Simulation summary

| Formula | Space group | Theory | Result |
|---|---|---|---|
| tetragonal Sn₆YLa | P4/mmm | r2SCAN meta-GGA | ρλ along the worst axis 11.2 ×10⁻¹⁶ Ω m² |
| orthorhombic Pd₄FeV | Pmmm | r2SCAN meta-GGA | μ_V -1.48 μ_B; μ_Fe 3.42 μ_B |